We ran DFT-r2SCAN on TaAuS2 [P6_3/mmc, no. 194] and found that its CIELAB lightness is 71, its a* is -5, its colour coordinate b* is 11 and its C* (CIELAB color) is 12.

We ran DFT-r2SCAN on SrO2(001) [I4/mmm, no. 139] and found that its surface energy is 0.3 J/m2.

We ran DFT-r2SCAN on GaRhZrMg [F-43m, no. 216] and found that its G is 39.9 GPa, its Young's modulus is 108 GPa, its Poisson's ratio σ is 0.36, its density is 7.04 g/cm^3, its bulk modulus B is 124 GPa and its universal anisotropy index (5G_V/GR + KV/KR − 6) is 1.5.

When Rh3PdPt4 [I4/mmm] is calculated with DFT-r2SCAN, the mean-field critical temperature is 534 K.

When AlB2 [P6/mmm, no. 191] is calculated with DFT-r2SCAN, the relative change in cell parameter a (%) for a relative volume change of 1% is 0.27 and the percentage change in lattice constant c for a volume change of 1% is 0.47.

When Al4Zn2Ba3 [C2/m, no. 12] is calculated with DFT-r2SCAN, the mean Bader charge on barium atoms is 1.14 e, the mean Bader charge on zinc atoms is -1.15 e and the mean Bader charge on aluminum atoms is -0.28 e.

We ran DFT-r2SCAN on Sc2GeP [I4_1/amd, no. 141] and found that its density is 4.04 g/cm^3, its E_compound − E_competing phases is 163 meV per atom, its atomisation energy per atom is 4.96 eV atom⁻¹ and its density of states at the Fermi level is 0.55 per eV per atom.

We ran r2SCAN+U on Co(VO)2(PO4)2·4H2O [P-1, no. 2] and found that its magnitude of the V quadrupole coupling constant is 13.4 MHz, its maximum vanadium nuclear quadrupole resonance (NQR) frequency is 2.88 MHz, its EFG tensor eigenvalue Vzz for P is 0.81 ×10²¹ V/m² and its phosphorus electric field gradient (EFG) asymmetry parameter is 0.00.

When Y2Ni3IrGa4 [P-4m2] is calculated with DFT-r2SCAN, the PDOS(EF) of yttrium 4d orbitals per eV per atom of Y is 0.78, the PDOS(EF) of nickel 3d orbitals per eV per atom of Ni is 0.54, the PDOS(EF) of iridium 5d orbitals per eV per atom of Ir is 0.37, the PDOS(EF) of gallium 4s orbitals per eV per atom of Ga is 0.048 and the PDOS(EF) of gallium 4p orbitals per eV per atom of Ga is 0.45.

We ran DFT-r2SCAN on Nb2CS MAX phase and found that its mean atomic volume is 14 Å³ per atom.

When CrGeIrO6 [P4_2nm, no. 102] is calculated with r2SCAN+U, the m* of holes parallel to the (001) plane is 0.92 m_0 and the mh* along c is 6.9 m_0.

We ran DFT-r2SCAN on the beryllium-silicon pair (Be(Al)–Si(Al)) in zincblende AlAs and found that its E_rel (lowest found at r = 5.68 Å, q = 0, zero at the nearest pair) is 0.09 eV.